Computed values

At the vdW-DF-cx level, CuBaSeF (space group P4/nmm) shows a volume of the unit cell of 158.7 Å³ and a number of formula units Z of 2.

At the r2SCAN+rVV10 level, RuCr2S5 (space group Cm) shows a volume of the unit cell of 2597 Å³ and a number of atoms in the cell of 160.

At the PBE0 level, LaCs2F5 (space group Pnma) shows a volume of the unit cell of 713.0 Å³ and a number of atoms in the cell of 32.

At the DFT-PBEsol level, Al3GaIn3Sb7 (space group R3m) shows a volume of the unit cell (hexagonal axes, Z = 3) of 1317 Å³.

At the DFT-PBEsol level, Pd3W2MoHf6 (space group Cmmm) (remark: doubtful: it relaxed to a cell whose proportions differ from the given one's by over 8%) shows a volume of the unit cell of 425.3 Å³ and a number of formula units Z of 2.

According to DFT (r2SCAN), BeEuF4 (space group I41/amd) has a volume of the unit cell of 331.7 Å³ and a number of atoms in the cell of 24.

At the DFT (r2SCAN) level, Zn5InGaO8 (space group P2/m) shows a volume of the unit cell of 353.4 Å³ and a number of atoms in the cell of 30.

At the DFT (LDA) level, GeSn2N4 (space group P21/m) shows a volume of the unit cell (Z = 2) of 207.8 Å³ and a volume per atom of 14.84 Å³.

At the PBE0 level, FeIn8P7F48 (space group P1) shows a volume of the unit cell (Z = 1) of 1150 Å³.

According to DFT (r2SCAN), Cr2MnLi3Se6 (space group C2/m) has a volume of the unit cell of 448.6 Å³, a number of atoms in the cell of 24 and a volume per atom of 18.69 Å³.

According to r2SCAN+D3(BJ), C2H7N3O2 (space group P-1) has a volume of the unit cell of 214.1 Å³, a number of formula units Z of 2 and a volume per atom of 7.646 Å³.

According to r2SCAN+rVV10, AgKSe (space group Pnma) has a volume of the unit cell (Z = 4) of 292.0 Å³.